non-crystalline GeO₂, cobalt on the germanium site, site-averaged
functional: hybrid DFT (HSE06)
remark: this method missed its lab check; a learned potential made the glass; often inside a band
vertical level position in the gap measured from E_V, charge change 0 to +1: -0.21 eV
vertical transition level (0 → +1), depth below the conduction band minimum: 5.43 eV
vertical level position in the gap measured from E_V, charge change -1 to -2: 5.97 eV
vertical transition level (-1 → -2), depth below the conduction band minimum: -0.74 eV

amorphous SnO2, interstitial Cl, mean over sites
functional: hybrid DFT (HSE06)
remark: this method missed its lab check; a learned potential made the glass; only 3 of 6 sites gave a value; often inside a band
vertical level position in the gap measured from E_V, charge change 0 to -1: 3.16 eV
vertical transition level (0 → -1), depth below the conduction band minimum: -0.93 eV

amorphous SiO2, Bi on Si's site, mean over sites
functional: hybrid DFT (HSE06)
remark: this method missed its lab check; a learned potential made the glass; HSE06 spreads holes too much in silica
vertical level position in the gap measured from E_V, charge change +1 to 0: 4.36 eV
vertical transition level (+1 → 0), depth below the conduction band minimum: 3.14 eV
vertical level position in the gap measured from E_V, charge change 0 to +1: 0.08 eV
vertical transition level (0 → +1), depth below the conduction band minimum: 7.42 eV
vertical level position in the gap measured from E_V, charge change 0 to -1: 4.45 eV
vertical transition level (0 → -1), depth below the conduction band minimum: 3.05 eV

non-crystalline Hf₂Si₂N₂O₅, chlorine at an interstitial site, site-averaged
functional: hybrid DFT (HSE06)
remark: this method missed its lab check in oxides; a learned potential made the glass; only 1 of 6 sites gave a value
vertical level position in the gap measured from E_V, charge change +1 to 0: 4.44 eV
vertical transition level (+1 → 0), depth below the conduction band minimum: 0.18 eV
vertical level position in the gap measured from E_V, charge change -1 to 0: 0.21 eV
vertical transition level (-1 → 0), depth below the conduction band minimum: 4.09 eV

non-crystalline Si₂N₂O, phosphorus on the oxygen site, site-averaged
functional: hybrid DFT (HSE06)
remark: this method missed its lab check in oxides; a learned potential made the glass; often inside a band
vertical level position in the gap measured from E_V, charge change 0 to +1: 0.06 eV
vertical transition level (0 → +1), depth below the conduction band minimum: 4.71 eV

amorphous InGaZnO4, interstitial Au, mean over sites
functional: hybrid DFT (HSE06)
remark: this method missed its lab check; a learned potential made the glass; only 2 of 6 sites gave a value
vertical level position in the gap measured from E_V, charge change +3 to +2: 2.67 eV
vertical transition level (+3 → +2), depth below the conduction band minimum: 0.03 eV
vertical level position in the gap measured from E_V, charge change +1 to +2: -0.15 eV
vertical transition level (+1 → +2), depth below the conduction band minimum: 2.80 eV

non-crystalline Ta₂O₅, zinc at an interstitial site, site-averaged
functional: hybrid DFT (HSE06)
remark: this method missed its lab check; a learned potential made the glass; only 3 of 6 sites gave a value
vertical level position in the gap measured from E_V, charge change +1 to +2: 2.70 eV
vertical transition level (+1 → +2), depth below the conduction band minimum: 2.23 eV

amorphous HfO2, Al on Hf's site, mean over sites
functional: hybrid DFT (HSE06)
remark: this method missed its lab check; a learned potential made the glass; only 1 of 6 sites gave a value
vertical level position in the gap measured from E_V, charge change -1 to 0: 0.03 eV
vertical transition level (-1 → 0), depth below the conduction band minimum: 5.58 eV

non-crystalline Sc₂O₃, ytterbium on the scandium site, site-averaged
functional: hybrid DFT (HSE06)
remark: this method missed its lab check; a learned potential made the glass; only 3 of 6 sites gave a value
vertical level position in the gap measured from E_V, charge change +1 to 0: 2.07 eV
vertical transition level (+1 → 0), depth below the conduction band minimum: 3.38 eV

non-crystalline AlN, silicon on the aluminum site, site-averaged
functional: hybrid DFT (HSE06)
remark: this method missed its lab check in oxides; a learned potential made the glass; only 3 of 6 sites gave a value
vertical level position in the gap measured from E_V, charge change -1 to 0: 0.79 eV
vertical transition level (-1 → 0), depth below the conduction band minimum: 2.68 eV